Simulation summary

vdW-DF predicts that orthorhombic CaRhIn2 (space group Cmcm) (remark: doubtful: it includes the strain energy of another functional's geometry) has a formation energy from the elements of -0.5 eV per atom.
DFT (r2SCAN) gives orthorhombic YCuO3 (space group Pbcm) a formation energy from the elements of -2.3 eV per atom.